Simulation summary

Within HSE, LiSrP (P6_3/mmc) is found to have a unit cell volume of 132.4 Å³ and a number of atoms in the cell of 6.

Within PET-OMat-S (machine-learned potential), Nb5Ga2C3 (R-3m) is found to have a volume of the unit cell (hexagonal axes, Z = 3) of 423.5 Å³ and a volume per atom of 14.12 Å³.

fluorite-type SrCl2 (Fm-3m) was studied in PBE+D3(BJ), where its unit cell volume (Z = 4) equals 342.5 Å³.

Within MS-B86bl, LiAg2SO4F (P-42m) is found to have a conventional cell volume (Z = 1) of 122.1 Å³.

TaW3Si3Ge (Pmm2) was studied in PET-MAD-S 1.6 (machine-learned potential), where its unit cell volume equals 120.2 Å³ and its number of formula units Z equals 1.

Hg5ZnS4TeSe (Pm) was studied in PET-MAD-S 1.6 (machine-learned potential), where its conventional cell volume (Z = 1) equals 323.0 Å³.

Within PBE+D3(BJ), W2Zr2S5Se3 (P3m1) is found to have a volume of the unit cell (12 atoms) of 243.2 Å³ and a volume per atom of 20.27 Å³.

FrTbO2 (P6_3/mmc) was studied in r²SCAN, where its cell volume V equals 155.4 Å³ and its number of formula units Z equals 2.

Within r2SCAN+rVV10, Cs2SnBr2Cl4 (I4/mmm) is found to have a unit cell volume of 572.0 Å³ and a number of formula units Z of 2.

Within r²SCAN, Ag11CuV12F72 (P2/m) is found to have a conventional cell volume (Z = 1) of 1426 Å³.

fcc Ar (Fm-3m) was studied in HSE06+D3, where its volume of the conventional unit cell equals 170.2 Å³, its number of atoms in the cell equals 4 and its volume per atom equals 42.56 Å³.

ZrTiO4 (Pmn2_1) was studied in GGA-PBEsol, where its unit cell volume equals 224.8 Å³ and its number of atoms in the cell equals 12.

Within GGA-PBE, NaClO2 (C2/c) is found to have a cell volume of 261.0 Å³ and a number of formula units Z of 4.

Zr2SnMoSe8 (P2/m) was studied in rVV10, where its unit-cell volume (12 atoms) equals 310.1 Å³ and its volume per atom equals 25.84 Å³.

As2Sb2Te3 (C2/m) was studied in rVV10, where its volume of the conventional unit cell equals 426.0 Å³ and its number of formula units Z equals 2.

Within r²SCAN, LaMnSi3 (Fmm2) is found to have a conventional cell volume of 350.1 Å³, a number of atoms in the cell of 20 and a volume per atom of 17.51 Å³.